[HSE06] Sr2GaBiP (space group P21/m): calculated band gap with SOC = 0.00 eV
[r2SCAN+rVV10] Tl3PaNp2S6 (space group C2/m): calculated band gap with SOC = 0.00 eV
[r2SCANh] Zn12Mo11TeO48 (space group C2, monoclinic): calculated band gap with SOC = 3.47 eV, ρ = 5.81 g/cc, decomposition energy ΔE_d (compound minus competing phases) = -2 meV per atom
[HSE06] Al2O3 (space group C2/c): calculated band gap with SOC = 6.30 eV [expt.: Al2O3 (α (corundum), R-3c): band gap 9.0 eV (approximate value)]
[derived from HSE06 and from r2SCAN's bands fitted to HSE06's (with spin-orbit coupling)] wurtzite GaN (space group P63mc): calculated band gap with SOC = 3.19 eV [expt.: band gap 3.4 eV (bulk)]
[HSE06] Mo(Se1−xSx)2 (x = 0.111) (space group P63/mmc, hexagonal), disordered solid solution: calculated band gap with SOC = 1.39 eV, calculated E_g^dir = 1.84 eV, calculated bowing parameter b of the energy gap = 0.00 eV
[r2SCAN] Y3PtAg2In3 (space group P-62m): calculated band gap with SOC = 0.00 eV
[r2SCAN] NiPt6Ga2 (space group C2/m, monoclinic): calculated band gap with SOC = 0.00 eV
[r2SCAN] Co8Au (space group I4/mmm, tetragonal): calculated band gap with SOC = 0.00 eV
[r2SCAN] Hf6Sn2Ge (space group P-62m): calculated band gap with SOC = 0.00 eV
[r2SCAN+rVV10] Sr2BiSb2 (space group Immm, orthorhombic): calculated band gap with SOC = 0.00 eV
[HSE06] AgInxAl1−xTe2 (x = 0.25) (space group I-42d, tetragonal), disordered solid solution: calculated band gap with SOC = 1.59 eV, calculated bowing parameter b of the energy gap = 0.46 eV
[r2SCAN] Cu2Sn (space group Fd-3m, cubic): calculated band gap with SOC = 0.00 eV
[derived from HSE06 and from r2SCAN's bands fitted to HSE06's (with spin-orbit coupling)] Pb8S11 (space group C2), temperature: 300, bands: hse06, carriers: holes, doping: 19: calculated band gap with SOC = 0.74 eV
[HSE06] ordered W0.25Mo0.75Te0.5S1.5 (space group P-6m2, hexagonal): calculated band gap with SOC = 0.00 eV
[HSE06] LaAcAg2Ge2 (space group P-3m1): calculated band gap with SOC = 0.00 eV